First-principles data

At the r²SCAN level, monoclinic Au6Ge2Bi [No. 12] shows a ΔE_hull of 78 meV atom⁻¹, an atomization energy per atom of 3.32 eV per atom, a DOS at EF of 0.35 per eV per atom, a γ_bare of 7.47 mJ/(mol K²), a mass density of 13.9 g/cm3 and a ΔHf (incl. SOC) of 0.085 eV per atom.

At the r²SCAN level, orthorhombic AgGe2SiP4 [No. 42] shows a ΔE_hull of 72 meV atom⁻¹, an atomization energy per atom of 3.62 eV per atom, a DOS at EF of 0.17 per eV per atom, a γ_bare of 3.12 mJ/(mol K²) and a mass density of 4.14 g/cm3.

According to r2SCAN+U, monoclinic KLi3Fe(C2O4)3 [No. 15] has a Cv (T = 50 K) of 80 J/(mol K), a Cv (T = 100 K) of 170 J/(mol K), a Cv (T = 200 K) of 288 J/(mol K), a Cv (T = 298 K) of 359 J/(mol K), a Cv (T = 600 K) of 469 J/(mol K) and a Cv (T = 1000 K) of 524 J/(mol K).

According to r2SCAN+rVV10, ZnMnIn4S8 [Cm] has a vibrational entropy at 50 K of 60 J/(mol K), a vibrational entropy at 100 K of 158 J/(mol K), a vibrational entropy at 200 K of 329 J/(mol K), a vibrational entropy at 298 K of 451 J/(mol K), a vibrational entropy at 600 K of 683 J/(mol K) and a vibrational entropy at 1000 K of 858 J/(mol K).

According to r2SCAN, quasi-harmonic to first order, at constant pressure, with the electrons' part, if any, cubic Cu5Sn [No. 216] has a heat capacity at constant pressure at 300 K (r2SCAN) of 153.6 J/(mol K).

According to r²SCAN, tetragonal Sr10Si6F [No. 121] has a ΔE_hull of 4 meV atom⁻¹, an atomization energy per atom of 3.57 eV per atom, a DOS at EF of 0.40 per eV per atom, a γ_bare of 16.1 mJ/(mol K²) and a mass density of 3.45 g/cm3.

At the PBEsol+DMFT level, CuFeBi [P4/nmm] (-0.8% uniaxial strain along [001]) shows a Sommerfeld coefficient γ of 78.39 mJ/(mol K²).

According to r²SCAN, rhombohedral Ag6PtF12 [No. 148] has a ΔE_hull of 0.0 meV atom⁻¹, an atomization energy per atom of 3.12 eV per atom, a DOS at EF of 0.39 per eV per atom, a γ_bare of 17.7 mJ/(mol K²), a mass density of 6.28 g/cm3 and a ΔHf (incl. SOC) of -1.365 eV per atom.

According to r²SCAN, monoclinic CuAuSe2S2 [No. 11] has a Cv (T = 50 K) of 47.4 J/(mol K), a Cv (T = 100 K) of 91.2 J/(mol K), a Cv (T = 200 K) of 127.8 J/(mol K), a Cv (T = 298 K) of 138.6 J/(mol K), a Cv (T = 600 K) of 147.0 J/(mol K) and a Cv (T = 1000 K) of 148.8 J/(mol K).

At the r²SCAN level, cubic TaMnCoAl [No. 216] shows a vibrational entropy at 50 K of 3.6 J/(mol K), a vibrational entropy at 100 K of 20.4 J/(mol K), a vibrational entropy at 200 K of 62.0 J/(mol K), a vibrational entropy at 298 K of 95.2 J/(mol K), a vibrational entropy at 600 K of 160.0 J/(mol K) and a vibrational entropy at 1000 K of 210.0 J/(mol K).

According to PET-OMat, harmonic, at constant volume, on a structure that the potential relaxed and DFT didn't, monoclinic YCoMnO5 [No. 15] has a MLIP harmonic CV(298 K) of 146.4 J/(mol K).

According to r2SCAN+rVV10, tetragonal Ag2CuSbSe4 [No. 121] has a Cv (T = 50 K) of 92.8 J/(mol K), a Cv (T = 100 K) of 151.2 J/(mol K), a Cv (T = 200 K) of 184.8 J/(mol K), a Cv (T = 298 K) of 192.8 J/(mol K), a Cv (T = 600 K) of 197.6 J/(mol K) and a Cv (T = 1000 K) of 199.2 J/(mol K).